B3 BeSe
functional: r²SCAN
mass-specific heat capacity at 300 K: 0.455 J g⁻¹ K⁻¹

MnCr₂S₄ (space group C2/m)
functional: r²SCAN
mass-specific heat capacity at 300 K: 0.548 J g⁻¹ K⁻¹

FeGa₃ (space group P4₂/mnm)
functional: r²SCAN
mass-specific heat capacity at 300 K: 0.352 J g⁻¹ K⁻¹